First-principles data

At the r2SCAN level, Pb2FeIrO8 (Cmmm) shows a ρ × λ (worst axis) of 713 ×10⁻¹⁶ Ω m².
At the r2SCAN level, monoclinic Ag4Cu2Sr3 (C2/m, No. 12) shows a ρ × λ (worst axis) of 25.6 ×10⁻¹⁶ Ω m².
According to r2SCAN, orthorhombic CmCr2B6 (Immm, No. 71) has a ρ × λ (worst axis) of 16.0 ×10⁻¹⁶ Ω m² and a current spin polarization of 29 %.
According to r2SCAN, rhombohedral Pd4Sc3 (R-3, No. 148) has a ρ × λ (worst axis) of 20.9 ×10⁻¹⁶ Ω m².
According to r2SCAN, monoclinic Au3Ba4Sr (Cc, No. 9) has a ρ × λ (worst axis) of 71.0 ×10⁻¹⁶ Ω m².
At the r2SCAN level, hexagonal InLaPdPt (P-6m2, No. 187) shows a ρ × λ (worst axis) of 34.0 ×10⁻¹⁶ Ω m².
According to r2SCAN, rhombohedral BaCa2Mg9 (R-3m, No. 166) has a ρ × λ (worst axis) of 18.9 ×10⁻¹⁶ Ω m².
According to r2SCAN, tetragonal CoInLa2Y (P4/mmm, No. 123) has a ρ × λ (worst axis) of 26.3 ×10⁻¹⁶ Ω m².
According to r2SCAN, FePd2Pt2 (I4/mmm) has a ρ × λ (worst axis) of 61.4 ×10⁻¹⁶ Ω m².
At the r2SCAN level, trigonal C2In3La9 (P-3m1, No. 164) shows a ρ × λ (worst axis) of 44.6 ×10⁻¹⁶ Ω m² and a current spin polarization of -4 %.
According to r2SCAN, tetragonal InMgZr6 (P4/mmm, No. 123) has a ρ × λ (worst axis) of 18.5 ×10⁻¹⁶ Ω m².
According to r2SCAN, hexagonal AuGaMn4N2 (P-6m2, No. 187) has a ρ × λ (worst axis) of 63.9 ×10⁻¹⁶ Ω m².